{"compound": "SrSe2", "space_group": "Pnma", "method": "r2SCAN+rVV10", "formation energy relative to the convex hull [meV atom⁻¹]": 73, "cohesive energy of the solid [eV atom⁻¹]": 3.97, "mass density [g/cm3]": 5.23}
{"compound": "SrSnVO5", "space_group": "C2/c", "method": "r2SCAN+U", "formation energy relative to the convex hull [meV atom⁻¹]": 54, "mass density [g/cm3]": 5.08, "formation energy per atom including spin-orbit coupling [eV atom⁻¹]": -2.537}
{"compound": "Ba2CaWN4", "space_group": "Fddd", "method": "r²SCAN", "formation energy relative to the convex hull [meV atom⁻¹]": 12, "cohesive energy of the solid [eV atom⁻¹]": 5.36, "mass density [g/cm3]": 6.30, "formation energy per atom including spin-orbit coupling [eV atom⁻¹]": -1.194}
{"compound": "A-site-ordered perovskite strontium copper titanate", "method": "r²SCAN", "formation energy relative to the convex hull [meV atom⁻¹]": 20, "cohesive energy of the solid [eV atom⁻¹]": 5.89, "mass density [g/cm3]": 5.37}
{"compound": "Sn2P2S6", "space_group": "Pc", "measured": "density 3.56 g/cm³", "method": "r2SCAN+rVV10", "formation energy relative to the convex hull [meV atom⁻¹]": 0.0, "cohesive energy of the solid [eV atom⁻¹]": 3.68, "mass density [g/cm3]": 3.50, "formation energy per atom including spin-orbit coupling [eV atom⁻¹]": -0.423}
{"compound": "InPoI", "space_group": "P21/c", "method": "r2SCAN+rVV10", "formation energy relative to the convex hull [meV atom⁻¹]": 0.0, "cohesive energy of the solid [eV atom⁻¹]": 2.64, "mass density [g/cm3]": 6.23, "formation energy per atom including spin-orbit coupling [eV atom⁻¹]": -0.412}
{"compound": "Rb8O3Cl2", "space_group": "C2/m", "method": "r2SCAN+rVV10", "formation energy relative to the convex hull [meV atom⁻¹]": 44, "cohesive energy of the solid [eV atom⁻¹]": 2.81, "mass density [g/cm3]": 3.06}
{"compound": "RbGaPH", "space_group": "P3m1", "method": "r²SCAN", "formation energy relative to the convex hull [meV atom⁻¹]": 0.0, "cohesive energy of the solid [eV atom⁻¹]": 2.80, "mass density [g/cm3]": 3.64}
{"compound": "CuV2F12", "space_group": "P-1", "method": "r2SCAN+U+rVV10", "formation energy relative to the convex hull [meV atom⁻¹]": 0.0, "mass density [g/cm3]": 3.63}
{"compound": "Cs3BrCl2", "space_group": "P-3m1", "method": "r2SCAN+rVV10", "formation energy relative to the convex hull [meV atom⁻¹]": 41, "cohesive energy of the solid [eV atom⁻¹]": 3.28, "mass density [g/cm3]": 3.52}
{"compound": "BiPtSbO6", "space_group": "P-31c", "method": "r²SCAN", "formation energy relative to the convex hull [meV atom⁻¹]": 7, "cohesive energy of the solid [eV atom⁻¹]": 4.27, "mass density [g/cm3]": 8.59, "formation energy per atom including spin-orbit coupling [eV atom⁻¹]": -1.159}
{"compound": "SrNi2P3", "space_group": "P21/c", "method": "r²SCAN", "formation energy relative to the convex hull [meV atom⁻¹]": 42, "cohesive energy of the solid [eV atom⁻¹]": 4.29, "mass density [g/cm3]": 4.39}
{"compound": "Ga4Cr2O9", "space_group": "P-3c1", "method": "r2SCAN+U", "formation energy relative to the convex hull [meV atom⁻¹]": 23, "mass density [g/cm3]": 6.02}
{"compound": "tin(II) telluride", "space_group": "Pnma", "measured": "SnTe (Fm-3m): cohesive energy 568 kJ/mol (heats of formation), formation enthalpy -60.7 kJ/mol (298 K); SnTe (cubic, Fm-3m): density 6.45 g/cm³", "method": "r2SCAN+rVV10", "formation energy relative to the convex hull [meV atom⁻¹]": 13, "cohesive energy of the solid [eV atom⁻¹]": 3.26, "mass density [g/cm3]": 6.35, "formation energy per atom including spin-orbit coupling [eV atom⁻¹]": -0.258}
{"compound": "CsSrMnCl6", "space_group": "C2", "method": "r2SCAN+U+rVV10", "formation energy relative to the convex hull [meV atom⁻¹]": 105, "mass density [g/cm3]": 2.66}
{"compound": "ZnSnSi2O6", "space_group": "C2/c", "method": "r²SCAN", "formation energy relative to the convex hull [meV atom⁻¹]": 86, "cohesive energy of the solid [eV atom⁻¹]": 5.46, "mass density [g/cm3]": 4.20, "formation energy per atom including spin-orbit coupling [eV atom⁻¹]": -2.343}
{"compound": "Ba6AuSn2", "space_group": "P21/c", "method": "r²SCAN", "formation energy relative to the convex hull [meV atom⁻¹]": 93, "cohesive energy of the solid [eV atom⁻¹]": 3.07, "mass density [g/cm3]": 4.89, "formation energy per atom including spin-orbit coupling [eV atom⁻¹]": -0.606}
{"compound": "vanadium dioxide", "space_group": "C2/c", "measured": "VO2 (P21/c): density 4.68 g/cm³", "method": "r2SCAN+U", "formation energy relative to the convex hull [meV atom⁻¹]": 22, "mass density [g/cm3]": 3.85}
{"compound": "C5H4O3", "space_group": "P21/c", "method": "r2SCAN+rVV10", "formation energy relative to the convex hull [meV atom⁻¹]": 250, "cohesive energy of the solid [eV atom⁻¹]": 5.16, "mass density [g/cm3]": 1.65}
{"compound": "In7IrTaO8", "space_group": "F-43m", "method": "r²SCAN", "formation energy relative to the convex hull [meV atom⁻¹]": 58, "cohesive energy of the solid [eV atom⁻¹]": 4.87, "mass density [g/cm3]": 7.81, "formation energy per atom including spin-orbit coupling [eV atom⁻¹]": -1.656}
{"compound": "TlSrI3", "space_group": "Cmcm", "method": "r2SCAN+rVV10", "formation energy relative to the convex hull [meV atom⁻¹]": 11, "cohesive energy of the solid [eV atom⁻¹]": 3.19, "mass density [g/cm3]": 5.31, "formation energy per atom including spin-orbit coupling [eV atom⁻¹]": -1.407}
{"compound": "Ba3CoSn2O9", "space_group": "P-3m1", "method": "r2SCAN+U", "formation energy relative to the convex hull [meV atom⁻¹]": 93, "mass density [g/cm3]": 6.95, "formation energy per atom including spin-orbit coupling [eV atom⁻¹]": -2.257}
{"compound": "Al5Sb3Po3", "space_group": "Pmm2", "method": "r2SCAN+rVV10", "formation energy relative to the convex hull [meV atom⁻¹]": 10, "cohesive energy of the solid [eV atom⁻¹]": 3.38, "mass density [g/cm3]": 5.37, "formation energy per atom including spin-orbit coupling [eV atom⁻¹]": -0.192}
{"compound": "BaAg2SnF8", "space_group": "P2/m", "method": "r²SCAN", "formation energy relative to the convex hull [meV atom⁻¹]": 73, "cohesive energy of the solid [eV atom⁻¹]": 4.07, "mass density [g/cm3]": 5.38, "formation energy per atom including spin-orbit coupling [eV atom⁻¹]": -2.556}
{"compound": "PbAtF", "space_group": "P4/nmm", "method": "r2SCAN+rVV10", "formation energy relative to the convex hull [meV atom⁻¹]": 1, "mass density [g/cm3]": 8.68, "formation energy per atom including spin-orbit coupling [eV atom⁻¹]": -1.433}
{"compound": "RbBiO3", "space_group": "R-3", "method": "r²SCAN", "formation energy relative to the convex hull [meV atom⁻¹]": 0.0, "cohesive energy of the solid [eV atom⁻¹]": 3.57, "mass density [g/cm3]": 6.19, "formation energy per atom including spin-orbit coupling [eV atom⁻¹]": -1.173}
{"compound": "CsInAl2Cl8", "space_group": "R-3", "method": "r2SCAN+rVV10", "formation energy relative to the convex hull [meV atom⁻¹]": 10, "cohesive energy of the solid [eV atom⁻¹]": 3.65, "mass density [g/cm3]": 2.70}
{"compound": "C2H6GaI3Se", "space_group": "P21/c", "method": "r2SCAN+rVV10", "formation energy relative to the convex hull [meV atom⁻¹]": 16, "cohesive energy of the solid [eV atom⁻¹]": 3.34, "mass density [g/cm3]": 3.52, "formation energy per atom including spin-orbit coupling [eV atom⁻¹]": -0.295}
{"compound": "Ac3AgCo2O9", "space_group": "Cc", "method": "r2SCAN+U", "formation energy relative to the convex hull [meV atom⁻¹]": 54, "mass density [g/cm3]": 9.11, "formation energy per atom including spin-orbit coupling [eV atom⁻¹]": -2.333}
{"compound": "Ag3Mg2USe6", "space_group": "C2/m", "method": "r²SCAN", "formation energy relative to the convex hull [meV atom⁻¹]": 24, "cohesive energy of the solid [eV atom⁻¹]": 3.64, "mass density [g/cm3]": 6.73, "formation energy per atom including spin-orbit coupling [eV atom⁻¹]": -0.925}
{"compound": "Ce4B4At5", "space_group": "C2/m", "method": "r2SCAN+rVV10", "formation energy relative to the convex hull [meV atom⁻¹]": 0.0, "mass density [g/cm3]": 6.60}
{"compound": "ZnNiFe4O8", "space_group": "R3m", "measured": "Zn0.5Ni0.5Fe2O4 (alloy, spinel, Fd-3m): density 5.35 g/cm³ (ceramic, 298 K, X-ray density, X-ray diffraction)", "method": "r2SCAN+U", "formation energy relative to the convex hull [meV atom⁻¹]": 61, "mass density [g/cm3]": 5.23}